hexagonal hafnium disulfide (HfS2) in P63/mmc, no. 194 was studied in r²SCAN + spin-orbit coupling (remark: The undoped crystal's own electrons and holes change the coefficient by 10 μV/K or more up to 10¹⁸ per cm³ at 900 K, and the second set's often at heavier doping and lower temperature too. Those values hang on the gap, and on giving electrons and holes the same relaxation time. r2SCAN usually makes a gap too narrow. HSE06 gives these bands a gap of 1.82 eV), where its intrinsic S at 900 K equals -127 μV/K. trigonal TlPt2S3 in P-3m1, no. 164 was studied in HSE06 + spin-orbit coupling, where its intrinsic a-axis thermopower at 900 K equals -297 μV/K and its Sc (undoped, 900 K) equals -150 μV/K.